Calculated properties

Calculations on a (101)-oriented surface of ErFe2Ge2 (space group I4/mmm, No. 139) (terminated by a half layer of Er, with Fe beneath) with r²SCAN yield an azimuthally averaged tensile surface stress of -0.1 N/m.

With r²SCAN, we obtain for Sc$_{2}$HfP$_{3}$(10$\bar{1}$) (space group C2/m) (top layer Sc$_{2}$HfP$_{3}$, then Sc$_{2}$HfP$_{3}$) an azimuthally averaged tensile surface stress of 2.0 N/m.

Calculations on Co$_{2}$Ga$_{2}$Sn(10$\bar{1}$0) (space group P$\bar{3}$m1) (top layer half a plane of Sn, then CoGa) with r²SCAN yield an azimuthally averaged tensile surface stress of 1.7 N/m.

Calculations on NaNdSe$_{2}$(10$\bar{1}$4) (space group R$\bar{3}$m) (top layer NaNdSe$_{2}$, then NaNdSe$_{2}$) with r2SCAN+rVV10 (remark: 4f levels left out) yield an azimuthally averaged tensile surface stress of 0.6 N/m.